Computed values

Compound; Space group; Case; Method; Remark; Zero phonon line (electron capture at charge +1) [eV]; Relaxation energy (electron capture at charge +1) [eV]; Mean phonon energy (electron capture at charge +1) [meV]; Lower bound on the Huang Rhys factor (electron capture at charge +1); Classical barrier to nonradiative capture (electron capture at charge +1) [eV]; Emission peak if radiative (electron capture at charge +1) [eV]
orthorhombic Ga5P3Se3; Pmm2; vacancy on the Ga sublattice, Wyckoff position 1a (0, 0, 0); r2SCAN with HSE06 band edges; further charges may be stable; 1.11; 0.50; 17; 28.9; 0.18; 0.61